r²SCAN run on InLaBa3O6 [No. 167], temp. 300 K finished: 100 × F_cubic/F_harmonic at classical thermal displacements = 16, percent of heat-carrying phonon scattering due to four-phonon processes = 8, 100 × κC/(κP + κC) = 13
r²SCAN+U run on PuTl2KBr6 [No. 14] finished: mean atoms-in-molecules (AIM) basin volume for K = 22.2 Å3, mean atoms-in-molecules (AIM) basin volume for Tl = 34.1 Å3, mean atoms-in-molecules (AIM) basin volume for Pu = 21.4 Å3, mean atoms-in-molecules (AIM) basin volume for Br = 42.3 Å3